First-principles data

r2SCAN predicts that Cu₂CaGe (P6₃/mmc, no. 194) has a magnitude of the Cu quadrupole coupling constant of 26.0 MHz, a highest-frequency Cu NQR line of 13.0 MHz, an EFG Vzz (Ge) of 4.32 ×10²¹ V/m², a germanium electric field gradient (EFG) asymmetry parameter of 0.00, a magnitude of the Ge quadrupole coupling constant of 20.5 MHz and a highest-frequency Ge NQR line of 3.42 MHz.